Computed values

According to r2SCAN+rVV10 with HSE06 band edges, chlorine substituting for sulfur in 3R-tungsten disulphide (No. 160) (site 3a at 0 0 0.42) has a PL band width W(300 K) for hole capture by the 0 state of 0.22 eV.
According to PBEsol+DMFT, Pd$_{3}$Mg (No. 166) has a long-time d-shell moment in the paramagnet (maximum over sites) of 0.049 Bohr magnetons, a largest equal-time local magnetic moment of any d shell of 0.534 Bohr magnetons and a quasi-particle mass in units of the bare band mass of 1.067.
According to r2SCAN, the magnesium-silicon pair (Mg$_\text{Ga}$–Si$_\text{As}$) in zinc-blende gallium(III) arsenide (No. 216) has a trap level E$_{t}$ − E$_{v}$ (0/-) of 0.01 eV and a trap level E$_{t}$ − E$_{v}$ (-/2-) of 0.62 eV.
According to r2SCAN+rVV10, ZnN$_{2}$F$_{2}$ (No. 164) has an electron effective mass for density of states calculations of 0.95 m0, an effective density of states for electrons at T = 300 K of 2.3e+19 cm^-3, a ΔE to next CB of 2.35 eV, an effective mass (holes) of 6.2 m0, a DOS effective mass m*$_{DOS}$ (holes) of 16 m0 and a valence band effective density of states N$_{v}$ at 300 K of 1.6e+21 cm^-3.